Calculated properties

* ScNbRh₄ in F4̄3m: DFT (r2SCAN) lowest ω_opt(Γ) (< 0 if imaginary) -111.2 1/cm
* KLu₅Se₈ in C2/m: r2SCAN+rVV10 splitting of the top two valence bands 0.01 eV